* Ni [Fm-3m]: r²SCAN C_V at 50 K 3.2 J/(mol K), C_V at 100 K 12.4 J/(mol K), C_V at 200 K 20.5 J/(mol K), C_V at 298 K 22.8 J/(mol K), C_V at 600 K 24.4 J/(mol K), C_V at 1000 K 24.7 J/(mol K) [observed: heat capacity 25.8 J/(mol K) (fcc, 298 K)]
* ordered In₀.₅Al₀.₅S [#12]: r2SCAN+rVV10 C_V at 50 K 14.2 J/(mol K), C_V at 100 K 26.0 J/(mol K), C_V at 200 K 38.4 J/(mol K), C_V at 298 K 43.8 J/(mol K), C_V at 600 K 48.2 J/(mol K), C_V at 1000 K 49.2 J/(mol K)
* NaNiF3 [Pnma]: r2SCAN+U C_V at 50 K 17.0 J/(mol K), C_V at 100 K 52.5 J/(mol K), C_V at 200 K 92.5 J/(mol K), C_V at 298 K 108.0 J/(mol K), C_V at 600 K 120.0 J/(mol K), C_V at 1000 K 123.0 J/(mol K)
* Rb₄(O₂)₃ [#1]: r²SCAN C_V at 50 K 110 J/(mol K), C_V at 100 K 174 J/(mol K), C_V at 200 K 211 J/(mol K), C_V at 298 K 224 J/(mol K), C_V at 600 K 240 J/(mol K), C_V at 1000 K 246 J/(mol K)
* cobalt aluminum oxide (CoAl₃O₆) [#146]: r2SCAN+U C_V at 50 K 4 J/(mol K), C_V at 100 K 28 J/(mol K), C_V at 200 K 104 J/(mol K), C_V at 298 K 158 J/(mol K), C_V at 600 K 220 J/(mol K), C_V at 1000 K 238 J/(mol K)
* indium bismuth arsenide (In₂BiAs) [#122]: r2SCAN+rVV10 C_V at 50 K 46.8 J/(mol K), C_V at 100 K 76.0 J/(mol K), C_V at 200 K 92.4 J/(mol K), C_V at 298 K 96.4 J/(mol K), C_V at 600 K 98.8 J/(mol K), C_V at 1000 K 99.6 J/(mol K)
* lithium ruthenium fluoride (Li₂RuF₆) [#136]: r²SCAN C_V at 50 K 25.2 J/(mol K), C_V at 100 K 76.5 J/(mol K), C_V at 200 K 147.6 J/(mol K), C_V at 298 K 180.9 J/(mol K), C_V at 600 K 211.5 J/(mol K), C_V at 1000 K 219.6 J/(mol K)
* BaMo₂O₂(P₂O₇)₂ [#14]: r2SCAN+U C_V at 50 K 71 J/(mol K), C_V at 100 K 163 J/(mol K), C_V at 200 K 292 J/(mol K), C_V at 298 K 373 J/(mol K), C_V at 600 K 492 J/(mol K), C_V at 1000 K 540 J/(mol K)
* NdP₃O₉ [#20]: r²SCAN C_V at 50 K 39 J/(mol K), C_V at 100 K 88 J/(mol K), C_V at 200 K 160 J/(mol K), C_V at 298 K 205 J/(mol K), C_V at 600 K 274 J/(mol K), C_V at 1000 K 303 J/(mol K)
* ordered Hg₀.₅Zn₀.₅Se [#33]: r2SCAN+rVV10 C_V at 50 K 21.6 J/(mol K), C_V at 100 K 36.6 J/(mol K), C_V at 200 K 45.6 J/(mol K), C_V at 298 K 47.8 J/(mol K), C_V at 600 K 49.4 J/(mol K), C_V at 1000 K 49.8 J/(mol K)
* rubidium iron oxide (Rb₄Fe₂O₅) [#15]: r2SCAN+U C_V at 50 K 89 J/(mol K), C_V at 100 K 154 J/(mol K), C_V at 200 K 211 J/(mol K), C_V at 298 K 236 J/(mol K), C_V at 600 K 263 J/(mol K), C_V at 1000 K 270 J/(mol K)
* Na₄NiTeO₆ [#2]: r2SCAN+U C_V at 50 K 28 J/(mol K), C_V at 100 K 94 J/(mol K), C_V at 200 K 190 J/(mol K), C_V at 298 K 236 J/(mol K), C_V at 600 K 281 J/(mol K), C_V at 1000 K 293 J/(mol K)
* BiAl2SbO8 [Cmmm]: r²SCAN C_V at 50 K 19 J/(mol K), C_V at 100 K 65 J/(mol K), C_V at 200 K 156 J/(mol K), C_V at 298 K 211 J/(mol K), C_V at 600 K 271 J/(mol K), C_V at 1000 K 289 J/(mol K)
* garnet-type Sr₃Cr₂Ge₃O₁₂: r2SCAN+U C_V at 50 K 44 J/(mol K), C_V at 100 K 140 J/(mol K), C_V at 200 K 292 J/(mol K), C_V at 298 K 374 J/(mol K), C_V at 600 K 460 J/(mol K), C_V at 1000 K 484 J/(mol K)
* strontium iridium boride (SrIr₂B₂) [#70]: r²SCAN C_V at 50 K 25.5 J/(mol K), C_V at 100 K 56.5 J/(mol K), C_V at 200 K 86.0 J/(mol K), C_V at 298 K 101.5 J/(mol K), C_V at 600 K 117.5 J/(mol K), C_V at 1000 K 122.0 J/(mol K)
* ordered Mg₀.₂₅Zn₀.₇₅Se [#215]: r²SCAN C_V at 50 K 16.0 J/(mol K), C_V at 100 K 32.0 J/(mol K), C_V at 200 K 43.8 J/(mol K), C_V at 298 K 47.0 J/(mol K), C_V at 600 K 49.2 J/(mol K), C_V at 1000 K 49.6 J/(mol K)